DFT results

| compound | space group | theory | first-neighbor distance r(Li–S) [Å] | first-neighbor distance r(Y–S) [Å] | first-neighbor distance r(Ba–S) [Å] |
|---|---|---|---|---|---|
| orthorhombic LiBaYS₃ | Cmcm | DFT-r2SCAN | 2.37 | 2.72 | 3.17 |